| formula | space group | theory | result |
|---|---|---|---|
| OsHg2Na2O6 | C2/m, No. 12 | r2SCAN | nearest-neighbour bond length d(Os–O) 1.76 angstrom; nearest-neighbour bond length d(Hg–O) 1.99 angstrom; nearest-neighbour bond length d(Na–O) 2.31 angstrom |
| C12H14Cl2N4Pd2 | P2_1/c, No. 14 | r2SCAN+rVV10 | nearest-neighbour bond length d(N–H) 1.02 angstrom; nearest-neighbour bond length d(C–H) 1.08 angstrom; first-neighbor distance r(N–N) 1.30 angstrom; nearest-neighbour bond length d(C–N) 1.38 angstrom; first-neighbor distance r(C–C) 1.39 angstrom; nearest-neighbour bond length d(Pd–C) 1.95 angstrom |
| C10H16O4S2 | P-1, No. 2 | r2SCAN+rVV10 | nearest-neighbour bond length d(C–H) 1.09 angstrom; nearest-neighbour bond length d(C–O) 1.21 angstrom; nearest-neighbour bond length d(C–S) 1.81 angstrom |
| Cs2BO3 | P6_3/mmc, No. 194 | r2SCAN | nearest-neighbour bond length d(B–O) 1.36 angstrom; nearest-neighbour bond length d(Cs–O) 3.03 angstrom |